Simulation summary

[r²SCAN] Ca3Zn (001) [Cmcm], top layer Ca, then CaZn: shift of the outer Ca atoms toward the vacuum, relative to the slab midplane = -0.18 Å